DFT results

Formula, Symmetry, Method, Result
HfPdMnGa, F4̄3m, rMS-RPBEl, conventional cell volume 238.7 Å³; number of formula units Z 4
CaTlTeI, R3m, r²SCAN+rVV10, conventional cell volume (hexagonal axes) 446.1 Å³; number of atoms in the cell 12
Cs₂AuCl, P4/mmm, r²SCAN+rVV10, conventional cell volume (4 atoms) 142.2 Å³
BaIrSi, P4/nmm, vdW-DF-cx, conventional cell volume (6 atoms) 158.5 Å³
AgCrSeTe, R3m, DFT (PBEsol), conventional cell volume (hexagonal axes) 313.8 Å³; number of atoms in the cell 12
BaS₃O₉, Imm2, hybrid DFT (HSE06), conventional cell volume 528.3 Å³; number of formula units Z 2; volume per atom 20.32 Å³
In3AlN2As2, Cm, DFT (r2SCAN), conventional cell volume (16 atoms) 314.0 Å³; volume per atom 19.63 Å³
PtCd3, Pmmm, r²SCAN-L, conventional cell volume (4 atoms) 76.70 Å³
CsRb2At3, P-3m1, DFT (PBEsol), conventional cell volume 326.0 Å³; number of formula units Z 1
K2Mg(CO3)2, R-3m, revTPSS, conventional cell volume (hexagonal axes) 405.9 Å³; number of atoms in the cell 33; volume per atom 12.30 Å³
Sb3AsO6, P21, r²SCAN+rVV10, conventional cell volume 333.8 Å³; number of formula units Z 2; volume per atom 16.69 Å³
TaNb₃N₄, R3̄m, DFT (PBEsol), "conventional cell volume (hexagonal axes, 24 atoms) 252.1 Å³; volume per atom 10.50 Å³"
Cu₂In₅GaP₄S₄, I4̄2m, DFT (r2SCAN), conventional cell volume 727.2 Å³; number of atoms in the cell 32
Ti₂CrSi₆, C222, PET-OMat-S (machine-learned potential), conventional cell volume (Z = 2) 240.2 Å³; volume per atom 13.34 Å³
Li4O(O2), P63mc, DFT (r2SCAN), conventional cell volume 116.3 Å³; number of atoms in the cell 14; volume per atom 8.310 Å³
InBN₂, I4̄2d, hybrid DFT (HSE06), conventional cell volume (Z = 4) 152.4 Å³
K₈Sr₈BiV₇O₃₂, P1, DFT (r2SCAN), conventional cell volume (Z = 1) 885.9 Å³
AgCuAl6, Fm-3m, SCAN, conventional cell volume 497.0 Å³; number of formula units Z 4
Eu₃HgO, Pm3̄m, DFT (r2SCAN), conventional cell volume 125.3 Å³; number of formula units Z 1
Tl₂GaAl₂N₅, I4̄m2, DFT (r2SCAN), conventional cell volume (Z = 2) 262.4 Å³
Cd3ZnS4, P3m1, rev-vdW-DF2, conventional cell volume 195.6 Å³; number of formula units Z 1; volume per atom 24.45 Å³
BaCdAsF, P4/nmm, DFT (LDA), conventional cell volume 173.6 Å³; number of atoms in the cell 8
Heusler Ni₂ZrIn, Fm3̄m, DFT (PBEsol), conventional cell volume (16 atoms) 241.8 Å³
CO₂, P6₄22, DFT (r2SCAN), conventional cell volume 72.67 Å³; number of atoms in the cell 9